Calculations on molybdenum hemicarbide (No. 162) (at 300 K) with DFT-r2SCAN yield a frequency at 50% cumulative lattice thermal conductivity for 100 nm grains of 113 cm-1 and a frequency at 90% cumulative lattice thermal conductivity for 100 nm grains of 230 cm-1.
With r2SCAN+rVV10, we obtain for PtSeS (No. 156) (at 600 K) a frequency at 50% cumulative lattice thermal conductivity for 100 nm grains of 82 cm-1 and a frequency at 90% cumulative lattice thermal conductivity for 100 nm grains of 130 cm-1.
With r2SCAN+U, we obtain for lithium manganese(II) phosphate (No. 63) (at 300 K) a frequency at 50% cumulative lattice thermal conductivity for 100 nm grains of 104 cm-1 and a frequency at 90% cumulative lattice thermal conductivity for 100 nm grains of 225 cm-1.
With DFT-r2SCAN, we obtain for ZnBaTe₂O₇ (No. 40) (at 300 K) a frequency at 50% cumulative lattice thermal conductivity for 100 nm grains of 61 cm-1 and a frequency at 90% cumulative lattice thermal conductivity for 100 nm grains of 273 cm-1.
With DFT-r2SCAN, we obtain for SrAl₂P₄O₁₄ (No. 2) (at 300 K) a frequency at 50% cumulative lattice thermal conductivity for 100 nm grains of 136 cm-1 and a frequency at 90% cumulative lattice thermal conductivity for 100 nm grains of 423 cm-1.
With r2SCAN+U, we obtain for low-temperature 4H-strontium manganese trioxide (at 600 K) a frequency at 50% cumulative lattice thermal conductivity for 100 nm grains of 152 cm-1 and a frequency at 90% cumulative lattice thermal conductivity for 100 nm grains of 497 cm-1.
With DFT-r2SCAN, we obtain for strontium nitride bromide (No. 166) (at 300 K) a frequency at 50% cumulative lattice thermal conductivity for 100 nm grains of 76 cm-1 and a frequency at 90% cumulative lattice thermal conductivity for 100 nm grains of 143 cm-1.
Calculations on Sr₇H₁₂Br₂ (No. 174) (at 300 K) with DFT-r2SCAN yield a frequency at 50% cumulative lattice thermal conductivity for 100 nm grains of 68 cm-1 and a frequency at 90% cumulative lattice thermal conductivity for 100 nm grains of 122 cm-1.